First-principles data

Calculations on ScZrRuCo in P4mm with GGA-PBEsol yield a computed bandgap of 0.00 eV.
Calculations on Sc$_{3}$MnCo$_{8}$ in R3m with r²SCAN + spin-orbit coupling yield a spin contribution to the magnetization of 1.06 T.